AlN (0001)–YPb₂ interface
functional: r2SCAN
interface energy: 1.32 J/m²

As1 N1 (C2/m)
functional: r2SCAN+rVV10
mean Bader charge (As): 0.02 e
mean Bader charge (N): -0.02 e

Ca1 O8 Rb3 V2 (C2/m)
functional: r2SCAN shifted to the HSE06 gap
refractive index at 589 nm (at 24° from c): 1.88
refractive index at 589 nm (along b): 1.90
refractive index at 589 nm (at 31° from a): 2.87

TiTeSe2O8 (C2/c)
functional: r2SCAN+rVV10
density: 4.57 g/cm³
energy above competing phases: 21 meV/atom
cohesive energy: 4.49 eV/atom

C₆H₄B₂O₄ (Pbca)
functional: r2SCAN+rVV10
energy above hull: 430 meV/atom
cohesive energy: 5.60 eV/atom
density: 1.70 g/cm³

Co1 Fe4 Ni1 Pd2 (P4/mmm)
functional: MACE-MPA-0 (machine-learned potential)
formation energy: 0.01 eV/atom

Ge3 Ni1 Pt5 (Amm2), (010) slab, d_slab = 11.5 Å
functional: PBEsol
work function: 5.11 eV

Ca1 S3 Sr2 (P3̄m1), conduction electrons
functional: HSE06 with spin–orbit coupling
Seebeck coefficient at 300 K (doping 1e+18 per cm³): -495 μV/K
Seebeck coefficient at 300 K (doping 1e+19 per cm³): -299 μV/K
Seebeck coefficient at 300 K (doping 1e+20 per cm³): -124 μV/K
Seebeck coefficient at 300 K (doping 1e+21 per cm³): -32 μV/K